| Formula | Symmetry | Functional | Result |
|---|---|---|---|
| KInSe2 | P-4m2 | WC | unit cell volume 136.7 Å³; number of atoms in the cell 4; volume per atom 34.18 Å³ |
| SnGeSe2 | P4/mmm | SevenNet-l3i5 (machine-learned potential) | unit cell volume (4 atoms) 102.0 Å³; volume per atom 25.51 Å³ |